Formula, Symmetry, Functional, Remark, Result
Al2Sr3Se6, "I4/mmm, #139", DFT (PBEsol), -, cell volume V (Z = 2) 578.4 Å³; volume per atom 26.29 Å³
Rh5InFe6O18, "P3, #143", r²SCAN+U, -, unit-cell volume (30 atoms) 317.1 Å³
Ga3ZnTi2, "R-3m, #166", r²SCAN+SOC, -, "volume of the conventional unit cell (hexagonal axes, 18 atoms) 271.1 Å³; volume per atom 15.06 Å³"
RuMnBaP2, "I-4m2, #119", r2SCAN meta-GGA, -, unit cell volume 196.9 Å³; number of atoms in the cell 10
TaTiO4, "Pmma, #51", r²SCAN+U, -, cell volume 151.2 Å³; number of atoms in the cell 12; volume per atom 12.60 Å³
Ti4Mg3CaN8, "P1, #1", r2SCAN meta-GGA, -, conventional cell volume (16 atoms) 206.5 Å³
Zn2SeTe, "P3m1, #156", r2SCAN meta-GGA, -, cell volume 101.6 Å³; number of atoms in the cell 4
Pd2Na2O3, "Imm2, #44", r2SCAN meta-GGA, -, unit cell volume (14 atoms) 205.1 Å³; volume per atom 14.65 Å³
CaGe2Cl4, "P-3m1, #164", r2SCAN meta-GGA, -, conventional cell volume (Z = 1) 205.5 Å³
Pt14VTa, "P4/mmm, #123", r2SCAN meta-GGA, -, conventional cell volume (16 atoms) 243.8 Å³
TlCs3F6, "I4/mmm, #139", r2SCAN meta-GGA, -, unit cell volume 488.6 Å³; number of atoms in the cell 20
ScAlO3, R-3c, r2SCAN meta-GGA, -, cell volume (hexagonal axes) 282.5 Å³; number of atoms in the cell 30
Ni2Au6Ta, "C2/m, #12", MACE-MPA-0 (machine-learned potential), -, unit cell volume (18 atoms) 295.2 Å³; volume per atom 16.40 Å³
Mo2TaN3, "P-3m1, #164", DFT (PBEsol), -, volume of the unit cell 60.81 Å³; number of atoms in the cell 6; volume per atom 10.14 Å³
Sc2S3, Pnma, r2SCAN meta-GGA, -, volume of the conventional unit cell 398.0 Å³; number of atoms in the cell 20
RbTiSn2Cl8, P-1, r²SCAN+U+rVV10, -, unit-cell volume 331.9 Å³; number of formula units Z 1
NaSnF2Br, P21/m, DFT (PBEsol), -, unit cell volume (Z = 2) 204.2 Å³; volume per atom 20.42 Å³
NbZrN, "P4/nmm, #129", r²SCAN+rVV10, -, volume of the conventional unit cell 86.13 Å³; number of formula units Z 2; volume per atom 14.35 Å³
W3Zr2Nb3, "Immm, #71", HSE06 hybrid DFT, -, conventional cell volume (Z = 2) 289.0 Å³
RuZrTe, "F-43m, #216", N12, -, unit-cell volume (12 atoms) 240.5 Å³
AlGaRh2Fe2Ti2, "P-4m2, #115", HSE03, -, cell volume 103.7 Å³; number of formula units Z 1
Ta2O5, Pmmn, PET-OMAD-S (machine-learned potential), doubtful, unit cell volume (14 atoms) 192.8 Å³
Sn4CuNi, "P4/mmm, #123", AM05, -, unit cell volume 124.6 Å³; number of atoms in the cell 6
Tl2HgF2, "I4/mmm, #139", PET-MAD-S 1.6 (machine-learned potential), -, volume of the unit cell 250.6 Å³; number of atoms in the cell 10